DFT results

formula, symmetry, method, remark, result
NiSi3P, P-3m1, r2SCAN, -, unit cell volume (10 atoms) 169.4 Å³
Pb3C2Ge, P3m1, LDA, -, volume of the unit cell 125.1 Å³; number of formula units Z 1
RuRh4Ga5, P4/mmm, LDA, -, cell volume V 131.1 Å³; number of atoms in the cell 10; volume per atom 13.11 Å³
AgCuCd, Imma, MACE-MPA-0 (machine-learned potential), -, cell volume (12 atoms) 210.4 Å³
AgAsSe, P21/m, SevenNet-0 (machine-learned potential), doubtful: it relaxed to a cell whose proportions differ from the given one's by over 8%, unit cell volume 135.4 Å³; number of formula units Z 2
K2MgHf2Te6, C2/m, r2SCAN+rVV10, -, cell volume V (22 atoms) 746.2 Å³
Ge5S4Se, I4/mmm, LDA, -, cell volume V 382.5 Å³; number of formula units Z 2
LiO2Cl, Cmcm, PET-OMat-S+D3(BJ) (machine-learned potential), -, cell volume V 215.0 Å³; number of formula units Z 4
Al2Hf2O7, C2/m, r2SCAN+D3(BJ)-ATM, -, cell volume V (22 atoms) 267.3 Å³; volume per atom 12.15 Å³
MgCd3Te2Se2, Cmm2, r2SCAN, -, conventional cell volume 502.4 Å³; number of atoms in the cell 16; volume per atom 31.40 Å³
Ga2S2Te, I41md, PBE, -, unit cell volume (20 atoms) 541.0 Å³
Ti2Ni2CuAl5, P4/mbm, PBEsol, -, unit-cell volume (20 atoms) 281.7 Å³
Cs2Ba3Sn12, P-31m, r2SCAN, -, cell volume (Z = 1) 699.0 Å³
RuPd, P4/nmm, PBEsol, -, unit cell volume 55.81 Å³; number of formula units Z 2; volume per atom 13.95 Å³
Au3Cd4, Immm, r2SCAN, -, unit cell volume (14 atoms) 270.1 Å³
SiBr2Cl, C2/m, MACE-MPA-0+D3(BJ) (machine-learned potential), -, unit cell volume 535.5 Å³; number of formula units Z 4; volume per atom 33.47 Å³
BaMg2P2, P-3m1, r2SCAN0, -, conventional cell volume 124.8 Å³; number of formula units Z 1; volume per atom 24.97 Å³
CoMnN2, R3m, SevenNet-l3i5 (machine-learned potential), -, unit-cell volume (hexagonal axes) 116.1 Å³; number of atoms in the cell 12
inverse spinel Mg2SnO4, Imma, r2SCAN, -, unit cell volume (Z = 4) 323.1 Å³
TiZr2S6, C2/m, vdW-DF2, -, volume of the conventional unit cell (Z = 2) 426.7 Å³
KNbCl6, P21, r2SCAN+rVV10, -, volume of the conventional unit cell (16 atoms) 445.6 Å³
Zn2NiO3, P-3m1, HSE06, -, cell volume 57.30 Å³; number of atoms in the cell 6
InGaAlN3, Imm2, LDA, -, cell volume 145.0 Å³; number of atoms in the cell 12
Ga3AlN2Sb2, R3m, r2SCAN+SOC, -, unit cell volume (hexagonal axes) 438.3 Å³; number of formula units Z 3